Calculated properties

When NiGaO₃ [P-1, no. 2] is calculated with r2SCAN+U, the bulk modulus is 210 GPa.

When Sn(BF₄)₂ [C2/m, no. 12] is calculated with r2SCAN+rVV10, the bulk modulus is 46 GPa.

When K₃Co₁₂Sn₂As₃₄ [C2/m, no. 12] is calculated with r²SCAN, the bulk modulus is 115 GPa.

We ran r²SCAN on CaBi₂TiO₆ [R3, no. 146] and found that its bulk modulus is 83 GPa.

We ran r²SCAN on Y₄Rh₂Pd [R-3m, no. 166] and found that its bulk modulus is 88 GPa.

We ran r2SCAN+rVV10 on La₄PdSe₂S [P2/m, no. 10] and found that its bulk modulus is 73 GPa.

When Ag₃Ga₂(AsO₄)₃ [Ia-3d, no. 230] is calculated with r²SCAN, the bulk modulus is 130 GPa.

We ran r²SCAN on DyPS₄ [I4₁/acd, no. 142] and found that its bulk modulus is 46 GPa.

We ran r²SCAN on HfMo₃ [Immm, no. 71] and found that its bulk modulus is 215 GPa.

We ran r2SCAN+rVV10 on Hg₄(HF)(OH)₄F₄ [P2₁, no. 4] and found that its bulk modulus is 31 GPa.

When Ta₃GeC [Cmcm, no. 63] is calculated with r²SCAN, the bulk modulus is 243 GPa.

When Ni₄InSn₂Sb [Pmm2, no. 25] is calculated with PET-OMat-S (machine-learned potential), the bulk modulus is 105 GPa.

When Nb4AuC2Se [P-6m2] is calculated with r²SCAN, the bulk modulus is 185 GPa.

When V₄Mn₅Si [P4/mmm, no. 123] is calculated with r²SCAN, the bulk modulus is 100 GPa.

We ran r2SCAN+rVV10 on AsSe [P-3m1, no. 164] and found that its bulk modulus is 40 GPa.

When Y₂BiGaS₆ [P2₁/m, no. 11] is calculated with r2SCAN+rVV10, the bulk modulus is 37 GPa.